Within HSE, a Ga-site vacancy complexed with an In substitutional on Ga in beta-Ga$_{2}$O$_{3}$ (remark: In_Ga–v_Ga can rearrange into a lower defect; v_Ga can rearrange into a lower defect) is found to have a binding energy of the complex (neutral defects, positive = bound) of 0.00 eV.

Within r2SCAN+rVV10, C$_{10}$H$_{4}$O$_{9}$Sr$_{2}$ (space group C2/c, monoclinic) is found to have an average QTAIM atomic volume of Sr of 16.6 Å3, an average QTAIM atomic volume of H of 3.6 Å3, an average QTAIM atomic volume of C of 7.6 Å3 and an average QTAIM atomic volume of O of 15.5 Å3.

Within r2SCAN+rVV10, PaS2I (space group Pmmn) (at 600 K) is found to have an a-axis lattice thermal conductivity of 2.6 W/(m·K), a κ$_{ph}$ ∥ b of 2.0 W/(m·K) and a lattice thermal conductivity along [001] of 0.48 W/(m·K).

L10 IrNb was studied in SevenNet-l3i5 (machine-learned potential), where its min. optical phonon freq. at Γ (imag. as negative) equals 74.46 cm⁻¹.

Within r²SCAN, Al$_{2}$InAg$_{9}$ (space group P4/mmm, tetragonal) is found to have a 400–700 nm absorption cross section per volume of a sphere in water in the small-particle limit of 22 μm²/μm³ and a 700–1350 nm absorption cross section per volume of a sphere in water in the small-particle limit of 2.3 μm²/μm³.

Within r²SCAN, La3NpO4Cl4 (space group P4mm) is found to have an energy above the convex hull of 18 meV per atom, a cohesive energy of the solid of 6.13 eV per atom, a density ρ of 6.15 g/cm3 and a SOC-corrected formation energy of -3.387 eV per atom.

the junction between In$_{0.8125}$Ga$_{0.1875}$As$_{0.4375}$P$_{0.5625}$ and InP, coherently strained to (001)-oriented InP was studied in HSE06 with spin–orbit coupling, where its conduction band lineup (InP measured from In$_{0.8125}$Ga$_{0.1875}$As$_{0.4375}$P$_{0.5625}$) equals 0.170 eV, its valence band lineup (In$_{0.8125}$Ga$_{0.1875}$As$_{0.4375}$P$_{0.5625}$ measured from InP) equals 0.226 eV, its calculated band gap E$_{g}$ of In$_{0.8125}$Ga$_{0.1875}$As$_{0.4375}$P$_{0.5625}$ equals 0.988 eV and its calculated band gap E$_{g}$ of InP equals 1.384 eV.

Ga$_{3}$Al$_{3}$Ag$_{8}$ (space group Pm, monoclinic) (Pm chemical order, 67% hetero-pairs) was studied in PET-OMat-S (machine-learned potential), where its average volume per atom equals 17.4 Å³ per atom.